Calculated properties

We ran r²SCAN on Fe5MgRh6 (space group Immm, orthorhombic) and found that its unit cell volume (24 atoms) is 326.2 Å³ and its volume per atom is 13.59 Å³.

We ran r²SCAN on In2O6TiZn (space group R3, rhombohedral) and found that its volume of the conventional unit cell (hexagonal axes, 30 atoms) is 347.1 Å³.

When Cu (space group Fm-3m, cubic) is calculated with AM05, the unit cell volume is 45.34 Å³, the number of atoms in the cell is 4 and the volume per atom is 11.34 Å³.

When ilmenite CdSnO3 (space group R-3) is calculated with GGA-PBEsol, the unit cell volume (hexagonal axes, Z = 6) is 391.9 Å³.

We ran PET-OMAD-S (machine-learned potential) on NbWZr (space group Imma, orthorhombic) and found that its unit cell volume (Z = 4) is 226.1 Å³.

When MnPt (space group P4/mmm, tetragonal) is calculated with GGA-PBEsol, the volume of the unit cell is 27.80 Å³ and the number of formula units Z is 1.

When Ag2CdSe4Si (space group Pmn2_1, orthorhombic) is calculated with HSE, the volume of the conventional unit cell is 414.8 Å³ and the number of atoms in the cell is 16.

We ran r²SCAN on hexagonal close-packed Pd and found that its conventional cell volume (2 atoms) is 30.11 Å³ and its volume per atom is 15.05 Å³.

We ran r²SCAN on HKO8P2Zn2 (space group P-1, triclinic) and found that its volume of the unit cell (Z = 2) is 399.3 Å³ and its volume per atom is 14.26 Å³.

When Ge3Pt3RuSi (space group Pm, monoclinic) is calculated with GGA-PBEsol, the conventional cell volume is 123.6 Å³ and the number of formula units Z is 1.

When Si2W5 (space group I4/mmm, tetragonal) is calculated with r²SCAN, the unit cell volume (14 atoms) is 208.5 Å³ and the volume per atom is 14.89 Å³.

We ran LDA on Zr2GeAsTe2 (space group P-4m2) and found that its unit cell volume (Z = 1) is 124.2 Å³.

We ran PET-OMat-S+D3(BJ) (machine-learned potential) on Al2Ga4As3Sb3 (space group P3m1) and found that its cell volume (Z = 1) is 309.0 Å³.

We ran r²SCAN on N8Ti3Zr5 (space group R-3m, rhombohedral) and found that its cell volume (hexagonal axes) is 534.2 Å³ and its number of atoms in the cell is 48.

We ran r2SCAN+rVV10 on AgCdInS3 (space group Cm, monoclinic) and found that its cell volume V (12 atoms) is 294.5 Å³.

When AsInIr (space group F-43m, cubic) is calculated with LDA, the conventional cell volume is 228.1 Å³ and the number of formula units Z is 4.

When monoclinic Cu2S3Si (space group Cc, monoclinic) is calculated with HSE, the unit-cell volume is 427.6 Å³, the number of atoms in the cell is 24 and the volume per atom is 17.82 Å³.

When Ag2H4Pd (space group I4/mmm, tetragonal) is calculated with GGA-PBEsol, the unit cell volume is 142.1 Å³ and the number of formula units Z is 2.

We ran r²SCAN on AlAcO3 (space group Pm-3m) and found that its volume of the unit cell (Z = 1) is 57.65 Å³.

We ran r²SCAN on H6Mg2V (space group P4_2/mnm, tetragonal) and found that its unit cell volume is 171.4 Å³ and its number of atoms in the cell is 18.

We ran MS2 on BInP2 (space group P-4m2, tetragonal) and found that its cell volume is 70.63 Å³ and its number of formula units Z is 1.

We ran r²SCAN on C9Ga2W10 (space group P-6m2, hexagonal) and found that its conventional cell volume is 237.1 Å³ and its number of formula units Z is 1.

When BiNSr2Zn (space group P2_1/m, monoclinic) is calculated with PET-OMAD-S+D3(BJ) (machine-learned potential), the unit cell volume is 239.3 Å³, the number of formula units Z is 2 and the volume per atom is 23.93 Å³.

We ran r²SCAN on Cu4YZn8 (space group I4/mmm, tetragonal) and found that its unit cell volume (Z = 2) is 369.5 Å³.

We ran GGA-PBEsol on In6GaSb7 (space group R3m) and found that its cell volume (hexagonal axes, Z = 3) is 1419 Å³.

When AlNb3SnW3 (space group R3, rhombohedral) is calculated with optB86b-vdW, the conventional cell volume (hexagonal axes, Z = 3) is 407.1 Å³.

We ran HISS on CdSe (space group Cmc21) and found that its unit cell volume is 228.0 Å³, its number of atoms in the cell is 8 and its volume per atom is 28.50 Å³.

We ran r²SCAN on Mg2N4SiSn (space group I-42m, tetragonal) and found that its cell volume is 193.0 Å³ and its number of atoms in the cell is 16.

When AsK3 (space group P6_3/mmc, hexagonal) is calculated with r2SCAN+rVV10, the unit cell volume (Z = 2) is 290.9 Å³ and the volume per atom is 36.36 Å³.

When Ti8CO (space group Fm-3m) is calculated with HSEsol, the unit cell volume is 565.3 Å³, the number of atoms in the cell is 40 and the volume per atom is 14.13 Å³.

When Be12Mn (space group I4/mmm) is calculated with GGA-PBEsol, the unit-cell volume is 210.9 Å³ and the number of atoms in the cell is 26.

We ran GGA-PBEsol on LaCuGa2Al4 (space group P4/mmm) and found that its volume of the conventional unit cell is 145.7 Å³, its number of formula units Z is 1 and its volume per atom is 18.21 Å³.